NiAuSb$_4$ (nickel gold antimonide) in #14
functional: r2SCAN
L*: 85
redness (a*): -1
CIELAB b* (+ yellow, − blue): 0.00
C*: 1

BaZn$_2$In$_2$ intermetallic in #139
functional: r2SCAN
reflectance (λ = 450 nm): 57 %
reflectance (λ = 550 nm): 57 %
reflectance (λ = 633 nm): 56 %
reflectance (λ = 650 nm): 55 %

AgMg$_5$O$_6$ (silver magnesium oxide) in #12
functional: r2SCAN shifted to the HSE06 gap
n(0): 2.01
high-frequency dielectric constant: 4.04
real part of the complex refractive index at 589 nm: 2.59
static electronic birefringence: 0.381
Δn at 589 nm: 1.374
direct absorption onset at α = 1 μm⁻¹: 2.17 eV

BiSiTe$_3$(0001) in #162, outermost layer 3 Te, subsurface Si, from the bulk band edges
functional: r2SCAN+rVV10
conduction band minimum below the vacuum level: 4.09 eV

Ag$_6$MnF$_{12}$ (silver manganese fluoride) in #148
functional: r2SCAN+U
plasma energy ħω_p: 0.67 eV
v$_F$,rms: 0.77 ×10⁵ m/s
interconnect figure of merit ρλ: 91.4 ×10⁻¹⁶ Ω m²
plasma frequency along the direction where it is lowest: 0.52 eV
ω$_p$,max: 0.73 eV
product of resistivity and electron mean free path along the most favourable axis: 78.4 ×10⁻¹⁶ Ω m²

Co$_2$PtPd intermetallic in #123
functional: HSE06
remark: doubtful: the cell isn't fully relaxed
lowest zone-center optical phonon frequency (negative if imaginary): 110.1 1/cm

Ag$_2$InGaSe$_4$ (silver indium gallium selenide) in #82, substitutional silicon impurity at the gallium site
functional: HSE06
charge-state transition level (+1/0) referenced to the VBM: 1.17 eV
charge-state transition level (+1/0) under the CBM: 0.01 eV

BiSbBr$_6$ in #5
functional: r2SCAN shifted to the HSE06 gap + spin-orbit coupling
n(0): 2.40
high-frequency dielectric constant: 5.74
real part of the complex refractive index at 589 nm: 2.66
static electronic birefringence: 0.066
Δn at 589 nm: 0.112
direct absorption onset at α = 1 μm⁻¹: 2.41 eV

aluminium nitride (AlN), substitutional boron impurity at the aluminum site complexed with a substitutional magnesium impurity at the aluminum site
functional: HSE06
charge-state transition level (+1/0) referenced to the VBM: 0.23 eV
charge-state transition level (+1/0) under the CBM: 5.37 eV
charge-state transition level (0/-1) referenced to the VBM: 1.37 eV
charge-state transition level (0/-1) under the CBM: 4.23 eV

Na$_3$Pb$_2$NpSe$_6$ (sodium lead neptunium selenide) in #12
functional: r2SCAN+rVV10
density of states at the Fermi energy including spin-orbit interaction: 0.33 per eV per atom

Ba2ZnAs2 in Ibam
functional: HSE06
calculated minimum direct band gap: 1.36 eV
volumetric mass density: 5.29 g/cm^3
E$_{hull}$ (compound itself excluded from the hull): -67 meV atom⁻¹

Li$_3$NpS$_4$ (lithium neptunium sulfide) in #13
functional: r2SCAN
magnetic moment per atom: 0.00 Bohr magnetons per atom

PrHfPd$_6$ intermetallic in #123, (110) surface plane
functional: r2SCAN
work function Φ: 3.80 eV

CuFeBr$_2$Cl$_2$ in #5
functional: r2SCAN+U+rVV10
distance between the nearest iron and chlorine atoms: 2.23 angstrom
distance between the nearest copper and chlorine atoms: 2.28 angstrom
distance between the nearest iron and bromine atoms: 2.37 angstrom

CoAl4B2O10 in P21/c
functional: r2SCAN+U
modulus of rigidity (G): 147 GPa
Young's modulus of elasticity: 363 GPa
Poisson ratio: 0.24
volumetric mass density: 4.08 g/cm^3
B: 232 GPa
universal anisotropy: 0.05

Ba6Mg23 in Fm-3m
functional: r2SCAN
number of interstitial electrons per formula unit: 2.41

SnSi5 in Imm2
functional: r2SCAN
magnetic moment per atom: 0.00 Bohr magnetons per atom

Mg$_5$Ag$_4$Zn$_2$ intermetallic in #2
functional: r2SCAN
average Bader charge of Mg: 1.50 e
average Bader charge of Ag: -1.55 e
average Bader charge of Zn: -0.65 e

BaAl2Se2S2 in Cccm, at 600 K
functional: r2SCAN+rVV10
phonon frequency below which 50% of the heat is carried: 42 1/cm
phonon frequency below which 90% of the heat is carried: 161 1/cm

C$_7$H$_3$NF$_2$ in #2
functional: HSE06
calculated minimum direct band gap: 4.58 eV
calculated SOC-corrected band gap: 4.48 eV

TiPoO$_4$ in #36
functional: HSE06, on the structure from HSEsol, of the electrons alone, at long wavelengths
index of refraction calculated with HSE06: 2.359
HSE06 birefringence: 0.070

Ag$_2$IrBr$_6$ (silver iridium bromide) in #225, in the K$_2$IrBr$_6$ lattice
functional: LDA
electronic density of states near the Fermi level (within about 0.2 eV): 0.791 states/eV per atom

CuMgP$_4$O$_{12}$ in #15
functional: r2SCAN
elastic constant C$_{11}$: 96.0 GPa
elastic constant C$_{12}$: 43.5 GPa
elastic constant C$_{13}$: 46.5 GPa
elastic constant C$_{22}$: 123 GPa
elastic constant C$_{23}$: 53.3 GPa
elastic constant C$_{33}$: 103 GPa

Ca$_7$Ge$_6$ (calcium germanide) in #62
functional: r2SCAN
smallest germanium–germanium separation d$_{min}$: 2.51 angstrom
distance between the nearest calcium and germanium atoms: 2.94 angstrom

amorphous arsenic-selenium (45 at.% As and 55 at.% Se)
functional: r2SCAN+rVV10
remark: a learned potential made the glass
gravimetric density: 4.424 g/cm^3
Young's modulus of elasticity: 15.233 GPa
average CN: 2.450
average distance between bonded atoms: 2.438 angstrom
energy of formation ΔE$_f$: -0.024 eV/atom

NdVO$_3$ (neodymium vanadium oxide) in #11
functional: r2SCAN+U
modulus of rigidity (G): 86 GPa
Young's modulus of elasticity: 223 GPa

Ba$_8$PtSi$_2$O$_{14}$ in #12, conduction-band electrons
functional: HSE06 + spin-orbit coupling
maximum S²σ/τ at 300 K: 9.4 ×10¹⁰ W/(m K² s)
maximum S²σ/τ at 600 K: 10 ×10¹⁰ W/(m K² s)
maximum S²σ/τ at 900 K: 8.8 ×10¹⁰ W/(m K² s)

C$_6$H$_{12}$MnN$_8$O$_2$ in #15
functional: r2SCAN+rVV10 and HSE06
band center of the strongest IR absorption: 2127 1/cm
IR intensity of the most intense mode: 4387 km/mol
infrared intensity sum: 17326 km/mol
highest polar LO phonon frequency: 3381 1/cm

ScPSe$_2$S$_2$ in #2, conduction-band electrons
functional: HSE06 + spin-orbit coupling
Seebeck coefficient S at T = 600 K and doping concentration 1e+18 cm⁻³: -616 μV K⁻¹
Seebeck coefficient S at T = 600 K and doping concentration 1e+19 cm⁻³: -418 μV K⁻¹
Seebeck coefficient S at T = 600 K and doping concentration 1e+20 cm⁻³: -224 μV K⁻¹
Seebeck coefficient S at T = 600 K and doping concentration 1e+21 cm⁻³: -62 μV K⁻¹

HgCd4Se2Te3 in R3m
functional: Stillinger-Weber (force field)
K$_0$: 46 GPa

PbB$_2$O$_3$F$_2$ in #157, free-standing 2D crystal, 1 layer thick
functional: PBEsol
remark: doubtful
conduction band minimum below the vacuum level: 6.76 eV

GaBrF in #2
functional: r2SCAN+rVV10
ΔE$_{hull}$: 61 meV atom⁻¹
cohesion energy: 3.47 eV/atom
volumetric mass density: 4.38 g/cm^3